Formula & Space group & Case & Method & Cutoff frequency for 50% of the phonon heat transport in 100 nm grains [cm-1] & Cutoff frequency for 90% of the phonon heat transport in 100 nm grains [cm-1] \\
\hline
BiCoSbO$_{6}$ & P4$_{2}$nm & temperature: 600 K & r2SCAN+U & 80 & 197 \\
PdGaTeO$_{6}$ & C2/c & temperature: 300 K & DFT-r2SCAN & 96 & 226 \\
MgV$_{2}$O$_{2}$F$_{8}$ & C2/m & temperature: 300 K & r2SCAN+rVV10 & 67 & 334 \\
BaAl$_{2}$SiS$_{6}$ & P1 & temperature: 300 K & DFT-r2SCAN & 67 & 251 \\
CaSF & Cmce & temperature: 600 K & DFT-r2SCAN & 95 & 207 \\
ZnGaAlO4 & Imma & at 600 K & DFT-r2SCAN & 104 & 312 \\
lanthanum yttrium scandium sulfide La$_{2}$YScS$_{6}$ & P2$_{1}$/c & temperature: 300 K & DFT-r2SCAN & 51 & 181 \\
titanium niobium oxide TiNb$_{3}$O$_{6}$ & R$\bar{3}$ & temperature: 600 K & r2SCAN+U & 78 & 196 \\
CrAsSe4 & C2/m & at 300 K & r2SCAN+rVV10 & 65 & 128 \\
barium calcium sulfide BaCaS$_{2}$ & R$\bar{3}$m & temperature: 600 K & r2SCAN+rVV10 & 67 & 173 \\
Co$_{2}$(SeO$_{3}$)F$_{2}$ & Pnma & temperature: 300 K & r2SCAN+U & 71 & 205 \\
barium niobium oxide Ba$_{2}$Nb$_{2}$O$_{7}$ & C2/m & temperature: 300 K & DFT-r2SCAN & 45 & 259 \\
Mn$_{2}$ZrGe$_{4}$O$_{12}$ & P4/nbm & temperature: 300 K & r2SCAN+U & 75 & 286 \\
barium calcium zinc arsenide BaCaZnAs$_{2}$ & Cmc2$_{1}$ & temperature: 600 K & r2SCAN+rVV10 & 48 & 136 \\
MgSiTeO$_{6}$ & P$\bar{3}$1c & temperature: 600 K & DFT-r2SCAN & 120 & 313 \\
cobalt palladium platinum oxide CoPdPt$_{2}$O$_{6}$ & Cmmm & temperature: 300 K & r2SCAN+U & 125 & 315 \\
V$_{3}$O$_{2}$F$_{5}$ & Immm & temperature: 600 K & r2SCAN+U & 60 & 272 \\
nickel scandium fluoride NiScF$_{6}$ & R$\bar{3}$ & temperature: 600 K & r2SCAN+U & 83 & 351 \\
beta-HfNBr & - & temperature: 600 K & r2SCAN+rVV10 & 88 & 190 \\
Ca$_{5}$TeSe$_{4}$ & I4/m & temperature: 600 K & r2SCAN+rVV10 & 76 & 126 \\
NaSr$_{4}$Sb$_{3}$O$_{12}$ & P2$_{1}$/c & temperature: 600 K & DFT-r2SCAN & 57 & 307 \\
palladium platinum sulfide PdPtS$_{2}$ & Pmna & temperature: 300 K & DFT-r2SCAN & 76 & 160 \\
CaGeSeO6 & P-31c & at 600 K & DFT-r2SCAN & 110 & 305 \\